Formula; Symmetry; Case; Functional; Result
elpasolite Cs₂KScCl₆; -; -; r²SCAN+rVV10; maximum phonon frequency ω_max at the Gamma point (no NAC) 312 cm^-1
Ni₃Si₇; Im-3m; -; r²SCAN; "maximum phonon frequency ω_max at the Gamma point (no NAC) 496 cm^-1; lowest optical phonon frequency 31 cm^-1; RMS phonon frequency 247 cm^-1"
NaGdNiH₆; F-43m; -; r²SCAN; "maximum phonon frequency ω_max at the Gamma point (no NAC) 1449 cm^-1; lowest optical phonon frequency 163 cm^-1; vibrational frequency of hydrogen moving in phase with its own copies 1020 cm^-1"
Ti₂NiH₂; I4/mmm; -; r²SCAN; "maximum phonon frequency ω_max at the Gamma point (no NAC) 1320 cm^-1; lowest optical phonon frequency 173 cm^-1; vibrational frequency of hydrogen moving in phase with its own copies 1234 cm^-1"
SrNb2O6; C2/m; window: 120 400; PBEsol; maximum phonon frequency ω_max at the Gamma point (no NAC) 843 cm^-1
CdBr₂·H₂O; Pnma; -; r²SCAN+rVV10; maximum phonon frequency ω_max at the Gamma point (no NAC) 3649 cm^-1
Li₂MoO₃(TeO₃); R3; -; r²SCAN+rVV10; "maximum phonon frequency ω_max at the Gamma point (no NAC) 887 cm^-1; dS/dΩ of the strongest Raman line within 120–400 cm⁻¹ 930.1 10⁻⁹ per cm and steradian; total Raman dS/dΩ (non-LO modes, 120–400 cm⁻¹) 2925.1 10⁻⁹ per cm and steradian; area of the most intense Raman band in the 120–400 cm⁻¹ range as a percentage of the full-spectrum area 15 %"
SrRh₂Bi₂; I4/mmm; -; r²SCAN; "maximum phonon frequency ω_max at the Gamma point (no NAC) 170 cm^-1; lowest optical phonon frequency 28 cm^-1; vibrational frequency of strontium moving in phase with its own copies 78 cm^-1"
NaLi₃FeH₆; R-3m; -; r²SCAN; "maximum phonon frequency ω_max at the Gamma point (no NAC) 1659 cm^-1; position of the strongest IR band 1476 cm^-1; relative contribution of the strongest band to the total infrared intensity 54 %; band strength A of the most intense infrared absorption 3884 km/mol per formula unit; volume-normalized sum of all IR mode intensities 70.48 km/mol per Å³"
AlSeCl; P21/c; -; r²SCAN+rVV10; "maximum phonon frequency ω_max at the Gamma point (no NAC) 523 cm^-1; Raman shift of the strongest line from 120 to 400 cm⁻¹ 211 cm^-1; dS/dΩ of the strongest Raman line within 120–400 cm⁻¹ 426.5 10⁻⁹ per cm and steradian; total Raman dS/dΩ (non-LO modes, 120–400 cm⁻¹) 550.7 10⁻⁹ per cm and steradian; area of the most intense Raman band in the 120–400 cm⁻¹ range as a percentage of the full-spectrum area 59 %"
Cs₂SrPbF₆; I4/m; -; r²SCAN+rVV10; "maximum phonon frequency ω_max at the Gamma point (no NAC) 432 cm^-1; frequency ω of the phonon with the highest Raman intensity 65 cm^-1; dS/dΩ of the strongest Raman line with ω > 50 cm⁻¹ 9.1 10⁻⁹ per cm and steradian; total Raman efficiency S_tot for shifts above 50 cm⁻¹ without LO lines 27.8 10⁻⁹ per cm and steradian; area fraction of the most intense Raman band among all bands above 50 cm⁻¹ (excluding longitudinal modes) 33 %"
ScCl₃; R-3; -; r²SCAN+rVV10; "maximum phonon frequency ω_max at the Gamma point (no NAC) 358 cm^-1; Raman shift of the strongest line from 120 to 400 cm⁻¹ 277 cm^-1; dS/dΩ of the strongest Raman line within 120–400 cm⁻¹ 201.4 10⁻⁹ per cm and steradian; total Raman dS/dΩ (non-LO modes, 120–400 cm⁻¹) 410.2 10⁻⁹ per cm and steradian; area of the most intense Raman band in the 120–400 cm⁻¹ range as a percentage of the full-spectrum area 45 %"